Simulation summary

r2SCAN+U predicts that monoclinic Cd1 Mn1 O6 V2 in C2/m, monoclinic has a volume of the unit cell (Z = 4) of 617.2 Å³ and a volume per atom of 15.43 Å³.

PBEsol predicts that monoclinic In4 S3 Se1 in Pm, monoclinic has a volume of the unit cell (8 atoms) of 189.8 Å³ and a volume per atom of 23.72 Å³.

LDA predicts that hexagonal O2 Sn1 in P6₂22, hexagonal has a volume of the unit cell of 199.6 Å³ and a number of atoms in the cell of 9.

PBE gives rhombohedral C1 Ge3 in R3m, rhombohedral a volume of the unit cell (hexagonal axes, Z = 3) of 213.8 Å³.

rev-vdW-DF2 gives monoclinic Al1 Br1 S1 in P2₁/m, monoclinic a volume of the unit cell of 158.7 Å³ and a number of formula units Z of 2.

PBEsol gives orthorhombic Ag2 Au3 in Immm, orthorhombic a volume of the unit cell of 168.2 Å³ and a number of atoms in the cell of 10.

HSE06+D3 predicts that Bi3SbSeTe5 in R3m has a volume of the unit cell (hexagonal axes) of 988.0 Å³ and a number of atoms in the cell of 30.

r2SCAN predicts that tetragonal Al2 As2 Be1 Te2 Zn1 in P-42₁m, tetragonal has a volume of the unit cell (16 atoms) of 387.0 Å³.

PBEsol gives tetragonal Li1 O4 Sc1 Zn2 in I-4, tetragonal a volume of the unit cell (Z = 2) of 191.0 Å³.

r2SCAN+U gives KMn5O10 in P-1 a volume of the unit cell of 377.6 Å³ and a number of atoms in the cell of 32.

PBEsol gives tetragonal Al1 Mo4 Ru3 in P4/mmm, tetragonal a volume of the unit cell (Z = 1) of 115.8 Å³.

r2SCAN+D4 predicts that monoclinic H2 I2 P1 in C2, monoclinic has a volume of the unit cell of 516.6 Å³, a number of atoms in the cell of 20 and a volume per atom of 25.83 Å³.

r2SCAN+rVV10 gives rhombohedral Ag2 Ca1 Cl6 Hg1 in R3, rhombohedral a volume of the unit cell (hexagonal axes, 30 atoms) of 739.2 Å³.

PBE predicts that orthorhombic Cu1 In1 O1 in Cmme, orthorhombic (remark: doubtful: it relaxed to a cell whose proportions differ from the given one's by over 8%) has a volume of the unit cell of 224.3 Å³ and a number of atoms in the cell of 12.

r2SCAN predicts that orthorhombic La2 Mg1 Zn5 in Cmcm, orthorhombic has a volume of the unit cell of 697.0 Å³, a number of formula units Z of 4 and a volume per atom of 21.78 Å³.

PBE predicts that CuIn4 in I4/mmm has a volume of the unit cell of 236.0 Å³ and a number of formula units Z of 2.

r2SCAN+rVV10 gives MgSi4C4O in P3m1 a volume of the unit cell (20 atoms) of 203.4 Å³.

r2SCAN predicts that Re2Rh in Cmcm has a volume of the unit cell of 171.2 Å³, a number of atoms in the cell of 12 and a volume per atom of 14.27 Å³.

MACE-MPA-0 (machine-learned potential) predicts that tetragonal Bi4 Sc5 Se1 in I4/mmm, tetragonal has a volume of the unit cell (20 atoms) of 521.0 Å³.

r2SCAN+D3(BJ)-ATM gives orthorhombic La2 Sc1 Sn2 in Immm, orthorhombic a volume of the unit cell (Z = 2) of 303.6 Å³ and a volume per atom of 30.36 Å³.

r2SCAN predicts that monoclinic Ni5 O19 Sr10 in C2/m, monoclinic has a volume of the unit cell of 888.1 Å³ and a number of formula units Z of 2.

PBE predicts that hexagonal Al3 Ir1 Mn3 Sn1 in P-6m2, hexagonal has a volume of the unit cell (8 atoms) of 114.4 Å³.

rSCAN gives TiRh2Al3 in P4/mmm a volume of the unit cell of 85.10 Å³, a number of atoms in the cell of 6 and a volume per atom of 14.18 Å³.

PBE0 predicts that monoclinic B1 Li1 Mg1 O3 in C2/c, monoclinic has a volume of the unit cell (48 atoms) of 452.6 Å³ and a volume per atom of 9.430 Å³.